{"formula": "Nd3CuSiS7", "sg": "P63", "xc": "r2SCAN", "CV at 50 K [J/(mol K)]": 70, "CV at 100 K [J/(mol K)]": 157, "CV at 200 K [J/(mol K)]": 239, "CV at 298 K [J/(mol K)]": 268, "CV at 600 K [J/(mol K)]": 290, "CV at 1000 K [J/(mol K)]": 296}